Computed values

* Pb3Zn2S2Se3 (R3m): PET-OMat-S (machine-learned potential) unit cell volume (hexagonal axes) 767.1 Å³, number of formula units Z 3, volume per atom 25.57 Å³
* La2YAl3O9 (Cmmm): PBE unit cell volume (30 atoms) 323.7 Å³
* NbCrCSi (Pmm2): LDA conventional cell volume 47.31 Å³, number of formula units Z 1
* antifluorite K2PtCl6 (Fm-3m): PBE conventional cell volume 994.1 Å³, number of formula units Z 4
* Lu2Te3 (C2/m): r2SCAN+D4 unit cell volume (Z = 10) 1653 Å³
* PdAuAg6 (P4/mmm): SevenNet-0 (machine-learned potential) cell volume (8 atoms) 141.7 Å³
* Hf3Ru2Ni (P4/mmm): r2SCAN+rVV10 unit cell volume 98.10 Å³, number of formula units Z 1
* CrNiPd2 (P4/mmm): r2SCAN cell volume (Z = 1) 54.68 Å³, volume per atom 13.67 Å³
* Ca2SCl2 (P-3m1): PET-OMAD-S+D3(BJ) (machine-learned potential) unit-cell volume 118.9 Å³, number of atoms in the cell 5
* Ca4SnAs4 (P-42_1c): r2SCAN cell volume V 501.3 Å³, number of formula units Z 2
* LaPt (Cmcm): revPBE cell volume V 208.6 Å³, number of atoms in the cell 8
* Ru3Rh (P-3m1): r2SCAN volume of the conventional unit cell 380.2 Å³, number of atoms in the cell 28
* Ta3Sb2 (R-3m): MACE-MPA-0 (machine-learned potential) cell volume (hexagonal axes, 30 atoms) 618.9 Å³
* WMo4Ge10 (Fmmm): r2SCAN unit cell volume 902.6 Å³, number of formula units Z 4, volume per atom 15.04 Å³
* SrSbO2Cl (P2_1/m): r2SCAN+rVV10 unit cell volume 208.8 Å³, number of atoms in the cell 10
* In3GaSeS3 (Pm): r2SCAN+rVV10 volume of the unit cell (8 atoms) 189.1 Å³
* Nb4Al3Mo2 (P-3m1): r2SCAN+SOC cell volume V 149.4 Å³, number of atoms in the cell 9
* Co4Pt (I4/m): PBEsol unit-cell volume 114.6 Å³, number of formula units Z 2
* MoAl (P4/nmm): r2SCAN cell volume V 60.92 Å³, number of atoms in the cell 4
* Na3Sc3Ga2N6 (P-6): SevenNet-l3i5 (machine-learned potential) unit cell volume (14 atoms) 193.3 Å³
* YPt2Pd (Cmmm): BEEF-vdW unit cell volume 143.2 Å³, number of formula units Z 2
* RbRaAs (P6_3/mmc): r2SCAN cell volume (Z = 2) 223.6 Å³
* LaHgO6I (P312): PBEsol unit cell volume (9 atoms) 133.4 Å³
* Cs2NaBi (Cmcm): r2SCAN+rVV10 unit-cell volume 784.6 Å³, number of atoms in the cell 16
* Zr6Fe2Al (Immm): r2SCAN unit cell volume 722.5 Å³, number of atoms in the cell 36
* SiGe9 (Imm2): PBE cell volume V (20 atoms) 472.5 Å³
* Y2BiO (P4/nmm): r2SCAN+rVV10 volume of the conventional unit cell 176.7 Å³, number of formula units Z 2
* LaOs4Sb12 (Im-3): HSE06+D3 unit-cell volume (Z = 2) 773.5 Å³, volume per atom 22.75 Å³
* GaAlBi2 (Cm): PBE conventional cell volume 802.3 Å³, number of formula units Z 6
* Au11Bi3 (Immm): r2SCAN volume of the unit cell (28 atoms) 578.2 Å³, volume per atom 20.65 Å³
* Li2YBS4 (I-42m): r2SCAN unit-cell volume 268.2 Å³, number of atoms in the cell 16, volume per atom 16.76 Å³
* SrSi2 (R-3m): PBEsol unit cell volume (hexagonal axes) 219.2 Å³, number of formula units Z 3, volume per atom 24.35 Å³